First-principles data

SnScCuS3 (space group Cmc21); DFT-r2SCAN; unit cell volume 489.6 Å³; number of atoms in the cell 24
Na2Mg2Zr8Cd3N4 (space group P-3m1); DFT-r2SCAN; unit cell volume 367.8 Å³; number of formula units Z 1
KAgSe (space group P4/nmm); DFT-HSE06; unit cell volume (6 atoms) 158.8 Å³
NiSO4 (space group Cmcm); LAK; unit cell volume (24 atoms) 261.4 Å³
Ti6CoBi2 (space group P-62m); DFT-r2SCAN; unit cell volume 165.0 Å³; number of atoms in the cell 9
RhZn2Na3O6 (space group C2/m); DFT-r2SCAN; unit cell volume 256.8 Å³; number of formula units Z 2
SnHf5N8 (space group F-43m); DFT-r2SCAN; unit cell volume 740.2 Å³; number of formula units Z 4
GaInN2 (space group P-4m2); RPBE; unit cell volume (4 atoms) 56.26 Å³
Al2Ga2Sb3As (space group P3m1); DFT-PBEsol; unit cell volume 218.5 Å³; number of formula units Z 1
Mo4Al2Nb3 (space group P-3m1); DFT-PBEsol; unit cell volume (Z = 1) 144.2 Å³; volume per atom 16.02 Å³
Li2HfF6 (space group P-31m); SevenNet-l3i5 (machine-learned potential); unit cell volume (9 atoms) 102.5 Å³
PbSiGe2 (space group P-4m2); DFT-PBE; unit cell volume (4 atoms) 108.9 Å³